| Crystal | Space group | Case | Functional | Result |
|---|---|---|---|---|
| copper aluminum disulfide (110) [I-42d]/CZTS (100) [I-4] interface | - | - | r²SCAN+rVV10 | work of separation 0.642 J/m²; minimum distance across the interface d_min 2.14 Å; interface dipole 0.509 eV |
| LiMoO₂ | C2/m | - | r²SCAN+U | B0 103 GPa |
| UB₆O₁₂ | Pc | - | r²SCAN | B0 40 GPa |
| Li₄Ba₂SrAs₄ | Immm | - | HSE06 | computed bandgap 0.6 eV |
| Ba2CrS3 | Pnma | at 300 K | r²SCAN+rVV10 | lattice contribution to the thermal conductivity parallel to a 1.6 W/m-K; LTC along the b-axis 2.6 W/m-K; lattice thermal conductivity along the c axis 1.3 W/m-K |
| B2 FeSi | - | -2% (110) biaxial strain | PBEsol | lowest zone-centre optic mode frequency (negative when imaginary) 300.4 1/cm |
| Zn₂(O₂)F₄ | C2/m | - | r²SCAN+rVV10 shifted to the HSE06 gap | n (λ = 589 nm, E at 38° to a) 1.45; refractive index at 589 nm for light polarized at 32° to b 1.47; n (λ = 589 nm, E at 21° to c) 1.52 |
| HgReF₆ | P-1 | - | HSE06 | computed bandgap 0.8 eV |